HSE06 with spin–orbit coupling gives p-type transport in Au2B2SeS3 (C2, monoclinic) a thermopower S with 1e+18 carriers/cm³ at 600 K of 559 μV/K, a thermopower S with 1e+19 carriers/cm³ at 600 K of 364 μV/K, a thermopower S with 1e+20 carriers/cm³ at 600 K of 197 μV/K and a thermopower S with 1e+21 carriers/cm³ at 600 K of 108 μV/K.

HSE predicts that C13H6F5N (P-1) has a theoretical minimum direct band gap of 3.14 eV and a theoretical E_gap with SO coupling of 3.10 eV.

GFN1-xTB (tight binding) predicts that MoNb8 (I4/mmm, tetragonal) has a bulk modulus B of 101 GPa.

r²SCAN gives Na2ZnPO5H (P21/c, monoclinic) (at 300 K) a cubic anharmonicity of the forces at classical thermal amplitudes as a percentage of the harmonic term of 16.

GGA-PBEsol predicts that LaPd5 (P6/mmm) has a density of 10.35 g/cm³, an energy above the convex hull of competing phases of -22 meV atom⁻¹ and a DOS(E_F) of 0.98 per eV per atom.

HSE gives TiCe2K3Se6 (C2/m, monoclinic) a theoretical energy gap of 2.14 eV.

r²SCAN predicts that CuSr2TeO6 (I4/m, tetragonal) has a magnitude of the Cu quadrupole coupling constant of 90.5 MHz, a Cu NQR frequency ν_NQR (highest line) of 45.2 MHz, an electric field gradient V_zz at Te of -8.41 ×10²¹ V/m² and a tellurium electric field gradient (EFG) asymmetry parameter of 0.01.

r2SCAN+rVV10 predicts that a film of TiN(001) on Ta2O5(100) (B-type pentoxide type) (remark: this method failed a lab check: a work of adhesion's change between two substrates) has a work of separation W_sep of 1.04 J/m², a work of adhesion (capped at twice the metal surface energy) of 1.04 J/m² and a contact angle of 115 °.

DD-RSH-CAM predicts that Cl replacing O (ClO) in PtAgO2 (P2/m, monoclinic) (site 2n at 0.41 0.5 0.77) (remark: further charges may be stable) has a transition level ε(+/−) measured from the VBM of 1.84 eV and a transition level ε(+/−) measured down from the CBM of 0.14 eV.

Experimentally, LaKGeS4 (P21) has a band gap of 3.4 eV (monoclinic). HSE gives LaKGeS4 (P21, monoclinic) a theoretical minimum direct band gap of 3.50 eV and a theoretical E_gap with SO coupling of 3.33 eV.

In the lab, Ti2P (P-62m) shows a = 6.715, c = 3.462 Å (Fe2P type). In the lab, Ti2P (phase not stated) shows a density of 4.67 g/cm³ (X-ray). r²SCAN predicts that Ti2P (P-62m, hexagonal) has a unit-cell parameter a of 6.600 angstrom, a c-axis lattice parameter of 3.505 angstrom, a density of 4.774 g/cm³ and a mean nearest-neighbor separation of 2.520 angstrom.

HSE06 with spin–orbit coupling gives the CdS0.4375Se0.3125Te0.25/GaSb interface, strained to GaSb (110) (remark: this method failed a lab check: barrier for electrons) a band offset CBM(GaSb) − CBM(CdS0.4375Se0.3125Te0.25) of 0.568 eV.

r2SCAN+U predicts that Mn(SeO3)2 (P21/c) (at 600 K) has a 50% quantile of the κ_L-weighted phonon frequency distribution for a 100 nm grain size of 70 1/cm and a 90% quantile of the κ_L-weighted phonon frequency distribution for a 100 nm grain size of 215 1/cm.

r²SCAN gives Ti8N7 (100) (Fm-3m, cubic) a r2SCAN-calculated adsorption energy E_ads for CO of -3.476 eV.

PET-MAD-S 1.6 (machine-learned potential) gives Au2RbCs3AsP (Pm, monoclinic) a wavenumber of the lowest-lying optical phonon at the Brillouin zone centre (negative if imaginary) of 34.49 1/cm.

r²SCAN gives Pt4HfMg3 (001) (Pmma, orthorhombic) a surface energy σ of 1.38 J/m².